## chromium (Cr) (Im3̄m)
DFT (LDA) results
largest normal-mode wavenumber at the simulation cell's Brillouin-zone center: 306.1 1/cm
Poisson's ratio (Voigt–Reuss–Hill average): 0.301
longitudinal wave speed cL in a polycrystal: 7.812 km s⁻¹
vt (polycrystal): 4.168 km s⁻¹
elastic-constant Debye temperature TD: 626.0 K
measured: Poisson's ratio = 0.21 (bcc), longitudinal speed of sound = 6.65 km/s (polycrystal, 293 K), transverse speed of sound = 3980 m/s (A2 (bcc), 323 K), Debye temperature = 630 K (calorimetric, low-temperature limit)

## Pd₆IrMn (Fm3̄m)
DFT (r2SCAN) results
reflectance trough wavelength: 420 nm
reflectance R(λ_dip): 57 %

## CoSr₂SbO₆ (P1̄)
r2SCAN+U results
formation energy per atom: -2.29 eV atom⁻¹

## V₃TiO₈ (Cc)
r2SCAN+U results
cell volume per atom: 11.6 Å³/atom